DFT results

With r²SCAN, we obtain for HfTiN (space group Pmn2₁) a longest N–neighbour distance in the first coordination sphere of 2.219 Å.